DFT results

With DFT-PBEsol, we obtain for WN (tungsten mononitride) [P6_3/mmc, #194] a lowest optical phonon frequency at Γ (imaginary shown as negative) of 57.67 cm^-1.
With DFT-PBE, we obtain for hcp hafnium [P6_3/mmc, #194] (under 4 GPa) a lowest optical phonon frequency at Γ (imaginary shown as negative) of 80.74 cm^-1.
With GFN1-xTB (tight binding), we obtain for beta-Sn [I41/amd] (at 1 GPa) a lowest optical phonon frequency at Γ (imaginary shown as negative) of -54.08 cm^-1.
Calculations on L12 Cu3Pd [Pm-3m, #221] ((001) biaxial strain, ε = +0.8%) with DFT-PBEsol yield a lowest optical phonon frequency at Γ (imaginary shown as negative) of 148.7 cm^-1, a ρab (phonon-limited, 300 K) of 2.755 μΩ-cm, a c-axis resistivity due to electron-phonon scattering at 300 K of 2.666 μΩ-cm, an electron-phonon coupling parameter of 0.117 and a conduction-electron mean free path at 300 K of 32.89 nm.